Simulation summary

Sb0.733Bi1.267Te3 (R-3m, No. 166), random-alloy phase
functional: HSE
computed gap bowing: 0.14 eV